Computed values

We ran r²SCAN+rVV10 on Sc₆GeS₃ (P2₁/m, No. 11) and found that its bulk modulus B0 is 87 GPa.

We ran r²SCAN+rVV10 on Bi₂Ti (I4/mcm, No. 140) and found that its bulk modulus B0 is 76 GPa.

We ran r²SCAN+rVV10 on VTaC (P3m1, No. 156) and found that its bulk modulus B0 is 255 GPa.

We ran DFT (r2SCAN) on Fe₃Mn₂Ge (P2/c, No. 13) and found that its bulk modulus B0 is 125 GPa.

When Cu₂NiRh (Pmm2, No. 25) is calculated with PET-OMat-S (machine-learned potential), the bulk modulus B0 is 173 GPa.

We ran PET-OMat-S (machine-learned potential) on Ta₂SiB (P6₃/mmc, No. 194) and found that its bulk modulus B0 is 202 GPa.

We ran MACE-MPA-0 (machine-learned potential) on Al₈Au₂Cu₂Ca (C2/m, No. 12) and found that its bulk modulus B0 is 102 GPa.

We ran DFT (r2SCAN) on RhZr₁₀Sb₅ (I422, No. 97) and found that its bulk modulus B0 is 123 GPa.